V2NbTaLi4S8 (Imm2)
functional: PBEsol
remark: doubtful: it relaxed to a cell whose proportions differ from the given one's by over 8%
ΔH_f: -1.32 eV/atom

Be2SeS (P-4m2), electrons in the conduction band
functional: r2SCAN + spin-orbit coupling
maximum power factor divided by relaxation time at room temperature: 3.3 ×10¹⁰ W/(m K² s)
maximum power factor divided by relaxation time at 600 K: 12 ×10¹⁰ W/(m K² s)
maximum power factor divided by relaxation time at 900 K: 27 ×10¹⁰ W/(m K² s)

NaLiWF6 (C2/c)
functional: r2SCAN+U
VB effective density of states at room temperature: 8.9e+20 cm^-3
energy offset ΔE to the next same-spin valence band: 0.00 eV

Be4ZnTe5 (I-4m2)
functional: r2SCAN
atomic volume: 23.8 Å3/atom